Task: estimate the r²SCAN+rVV10 result for NbMo₂Te₂Se₄ [P3m1, trigonal].
Answer: logarithmic derivative of the magnetic moment with respect to volume -0.02 and K 33.0 GPa

Q: What does DFT (r2SCAN) give for Ni13Ir3 [Amm2]?
A: The average Bader charge of Ni is 0.11 e and the average Bader charge of Ir is -0.47 e.

Q: What does r²SCAN+rVV10 give for Ag₂HgSnS₄ [Pmn2₁, orthorhombic]?
A: The electron occupation of the 5p subshell per tin atom is 2.0, the electron occupation of the 3p subshell per sulfur atom is 4.8 and the S 3p-band center vs. VBM (occupied states) is -3.14 eV.

Q: What does r²SCAN+U give for Ba₃Al₂MoO₈ [P3̄m1, trigonal]?
A: The electron occupation of the 5p subshell per barium atom is 5.9, the Ba 5p-band center vs. VBM (occupied states) is -11.54 eV, the electron occupation of the 3p subshell per aluminum atom is 0.8, the Al 3p-band center vs. VBM (occupied states) is -3.86 eV, the electron occupation of the 4d subshell per molybdenum atom is 3.8 and the Mo 4d-band center vs. VBM (occupied states) is -3.83 eV.

Q: What does r²SCAN+rVV10 give for Fd-3m La2Hf2O7(110) on Cc Ga2Se3(010)?
A: The interfacial work of separation is 0.76 J m-2, the shortest interatomic distance across the interface is 1.84 Å and the interfacial dipole is -1.20 eV.

Q: What does r²SCAN+rVV10 give for Cs₂Cu₃Au₃S₄ [P3̄m1, trigonal]?
A: The modulus of rigidity is 9 GPa and the modulus of elasticity is 24 GPa.

Task: estimate the r²SCAN+rVV10 result for PbSe₃ [P2₁/m, monoclinic].
Answer: hydrostatic pressure coefficient of the energy gap -82.4 meV/GPa, calculated band-gap deformation potential dE_g/d ln V 1.52 eV, calculated change in the smallest direct energy gap per unit volumetric strain 1.81 eV and K 18.4 GPa

Q: What does r²SCAN+rVV10 give for Mn₂Ga₂S₅ [P3̄m1, trigonal]?
A: The energy per unit area required to peel a layer from the bulk is 16.3 meV Å⁻², the exfoliation energy is 21 meV atom⁻¹, the monolayer IP is 4.68 eV and the 1L electron affinity is 3.75 eV.